Calculations on o-silicon diphosphide [Pnma, no. 62] with r2SCAN+rVV10 yield a mean force-constant self-term for Si of 254 N/m and a mean force-constant self-term for P of 193 N/m. Calculations on Fe2CoGe [F-43m] with r2SCAN meta-GGA yield a mean force-constant self-term for Fe of 177 N/m, a mean force-constant self-term for Co of 155 N/m and a mean force-constant self-term for Ge of 156 N/m. Calculations on β-tellurium trioxide with r2SCAN meta-GGA yield a mean force-constant self-term for Te of 678 N/m and a mean force-constant self-term for O of 254 N/m. Calculations on LiAlB14 [Imma, no. 74] with r2SCAN meta-GGA yield a mean force-constant self-term for Li of 18 N/m, a mean force-constant self-term for Al of 218 N/m and a mean force-constant self-term for B of 347 N/m. With r2SCAN+U, we obtain for Sr4CoTaO8 [Cmmm, no. 65] a mean force-constant self-term for Sr of 122 N/m, a mean force-constant self-term for Co of 438 N/m, a mean force-constant self-term for Ta of 560 N/m and a mean force-constant self-term for O of 194 N/m. With r2SCAN meta-GGA, we obtain for Si7C [P-43m, no. 215] a mean force-constant self-term for Si of 239 N/m and a mean force-constant self-term for C of 216 N/m. Calculations on AgOF2 [C2, no. 5] with r2SCAN+rVV10 yield a mean force-constant self-term for Ag of 220 N/m, a mean force-constant self-term for O of 405 N/m and a mean force-constant self-term for F of 97 N/m. Calculations on Er3O2F5 [Pnma, no. 62] with r2SCAN meta-GGA yield a mean force-constant self-term for Er of 282 N/m, a mean force-constant self-term for O of 217 N/m and a mean force-constant self-term for F of 109 N/m. With r2SCAN meta-GGA, we obtain for CaRh2O4 [Fd-3m, no. 227] a mean force-constant self-term for Ca of 151 N/m, a mean force-constant self-term for Rh of 473 N/m and a mean force-constant self-term for O of 223 N/m. With r2SCAN meta-GGA, we obtain for Cs2Mo3O10 [C2/c, no. 15] a mean force-constant self-term for Cs of 29 N/m, a mean force-constant self-term for Mo of 836 N/m and a mean force-constant self-term for O of 262 N/m. With r2SCAN meta-GGA, we obtain for LiSr2CoN2 [P42/mnm] a mean force-constant self-term for Li of 56 N/m, a mean force-constant self-term for Sr of 106 N/m, a mean force-constant self-term for Co of 226 N/m and a mean force-constant self-term for N of 163 N/m. With r2SCAN meta-GGA, we obtain for ZnScCrS4 [Imma, no. 74] a mean force-constant self-term for Zn of 97 N/m, a mean force-constant self-term for Sc of 154 N/m, a mean force-constant self-term for Cr of 169 N/m and a mean force-constant self-term for S of 142 N/m. With r2SCAN meta-GGA, we obtain for Na2TiF6 [P321] a mean force-constant self-term for Na of 57 N/m, a mean force-constant self-term for Ti of 519 N/m and a mean force-constant self-term for F of 128 N/m. Calculations on BaAs [P-62m, no. 189] with r2SCAN+rVV10 yield a mean force-constant self-term for Ba of 68 N/m and a mean force-constant self-term for As of 80 N/m. With r2SCAN+rVV10, we obtain for Au2InTe3 [Cc, no. 9] a mean force-constant self-term for Au of 70 N/m, a mean force-constant self-term for In of 102 N/m and a mean force-constant self-term for Te of 119 N/m. Calculations on Sr5Sb3F [I4/mcm, no. 140] with r2SCAN+rVV10 yield a mean force-constant self-term for Sr of 66 N/m, a mean force-constant self-term for Sb of 71 N/m and a mean force-constant self-term for F of 68 N/m.